Computed values

hexagonal LuPt$_{5}$ intermetallic (#191) by PET-OMat-S (machine-learned potential) (remark: without LO-TO splitting) -> highest-frequency Γ mode without LO–TO splitting 246 cm⁻¹
orthorhombic barium silver gallium germanide BaAgGa$_{2}$Ge (#44) by DFT (r2SCAN) -> zz component of the Ge electric-field-gradient tensor in its principal axis system -5.53 ×10²¹ V/m², EFG asymmetry parameter η at the Ge site 0.33, Ge quadrupolar coupling magnitude 26.2 MHz, highest ν$_{NQR}$(Ge) 4.33 MHz
Nb3Ru7Ir2 (P-4m2), neutral Ir vacancy, 48-atom cell by r2SCAN+SOC (remark: doubtful: the average over energy may be far from the value at the Fermi level itself, and can even change the other way) -> density of states within about 0.4 eV of the Fermi energy 0.960 states/eV per atom
C18H10Cl2N2O2 (P-1) by r2SCAN+rVV10 -> average electron effective mass 4.60 mₑ